OsLaSrO6 (space group P-31c, No. 163) by DFT-r2SCAN → shortest Os–O distance 1.89 Å, shortest La–O distance 2.39 Å, shortest Sr–O distance 2.53 Å
ScTiV2O6 (space group R3) by r2SCAN+U → shortest Ti–O distance 1.92 Å, shortest Sc–O distance 2.03 Å, shortest V–O distance 2.03 Å
SnAuPdSb (space group P3m1, No. 156) by DFT-r2SCAN → shortest Pd–Sb distance 2.77 Å, shortest Pd–Sn distance 2.77 Å, shortest Pd–Au distance 2.79 Å
UCr3Na3Se8 (space group R-3m, No. 166) by DFT-r2SCAN → shortest Cr–Se distance 2.59 Å, shortest U–Se distance 2.80 Å, shortest Na–Se distance 3.00 Å